{"formula": "Y2Pt4Al3", "sg": "#64", "xc": "r²SCAN", "zz component of the Y electric-field-gradient tensor in its principal axis system [×10²¹ V/m²]": 2.99, "EFG asymmetry parameter η at the Y site": 0.40}
{"formula": "Zr2TiS3H3Cl3", "sg": "Cm", "xc": "optPBE-vdW", "effective mass of electrons [m₀]": 1.85}
{"formula": "PtAu2Sn4", "sg": "#12", "xc": "r²SCAN", "computed fundamental gap including spin–orbit effects [eV]": 0.00}
{"formula": "Sc2RhGa8", "sg": "#123", "xc": "r²SCAN", "density of states at the Fermi level [per eV per atom]": 0.32}
{"formula": "indium(I) selenide (In2Se)", "sg": "#164", "xc": "r2SCAN+rVV10", "zz component of the In electric-field-gradient tensor in its principal axis system [×10²¹ V/m²]": -3.74, "EFG asymmetry parameter η at the In site": 0.00, "magnitude of the In quadrupole coupling constant [MHz]": 69.8, "highest In NQR frequency [MHz]": 11.6, "zz component of the Se electric-field-gradient tensor in its principal axis system [×10²¹ V/m²]": 2.23, "EFG asymmetry parameter η at the Se site": 0.00}
{"formula": "Sr3Al2N4", "sg": "#52", "case": "(101) slab, top layer Sr, then Sr and N, from the bulk band edges", "xc": "r²SCAN", "VBM depth below vacuum [eV]": 2.2}
{"formula": "MnNpCl5", "sg": "#15", "xc": "r2SCAN+U", "average Bader volume per Mn atom [Å³]": 14.3, "average Bader volume per Np atom [Å³]": 21.4, "average Bader volume per Cl atom [Å³]": 35.8}
{"formula": "MoAlB MAB phase", "sg": "Cmcm", "case": "(010) surface", "xc": "r²SCAN", "workfunction [eV]": 3.2}